We ran r²SCAN on rubidium potassium thallium iodide (Rb2KTlI4) (P2/m, monoclinic) and found that its average I-site bond length (6 nearest neighbors) is 3.620 Å.